DFT results

When ScNbC2 (P63/mmc) is calculated with DFT-PBEsol, the volume of the unit cell (8 atoms) is 91.85 Å³.
When MnFeAs (manganese iron arsenide) (No. 189) is calculated with SevenNet-l3i5 (machine-learned potential), the volume of the unit cell is 117.1 Å³ and the number of formula units Z is 3.
When intermetallic AgAu3ZnGa (No. 11) is calculated with DFT (r2SCAN), the volume of the unit cell is 201.7 Å³ and the number of atoms in the cell is 12.
We ran hybrid DFT (HSE06) on K2BaCd2Te4 (potassium barium cadmium telluride) (No. 12) and found that its volume of the unit cell (18 atoms) is 719.4 Å³ and its volume per atom is 39.97 Å³.
When CsCl-type InY is calculated with DFT (r2SCAN), the volume of the unit cell (2 atoms) is 52.92 Å³.
When Ti3Zr2N5 (titanium zirconium nitride) (No. 166) is calculated with DFT (LDA), the volume of the unit cell (hexagonal axes) is 302.7 Å³ and the number of formula units Z is 3.
We ran DFT-PBEsol on intermetallic Mn2Au3 (No. 139) and found that its volume of the unit cell is 158.9 Å³ and its number of formula units Z is 2.
When intermetallic LaCu2Pt3 (No. 65) is calculated with DFT (r2SCAN), the volume of the unit cell is 208.6 Å³ and the number of formula units Z is 2.
When intermetallic Be12V (No. 139) is calculated with SevenNet-0 (machine-learned potential), the volume of the unit cell is 216.1 Å³ and the number of atoms in the cell is 26.
When SnO2 (P63/mmc) is calculated with DFT (LDA), the volume of the unit cell (Z = 4) is 340.1 Å³.
We ran PET-MAD-S 1.6 (machine-learned potential) on Ti2Ir2Rh3Pt (Fmmm) and found that its volume of the unit cell is 455.6 Å³, its number of formula units Z is 4 and its volume per atom is 14.24 Å³.
We ran PET-OMat-S (machine-learned potential) on InSc2N3 (indium scandium nitride) (No. 119) and found that its volume of the unit cell (Z = 2) is 181.5 Å³ and its volume per atom is 15.12 Å³.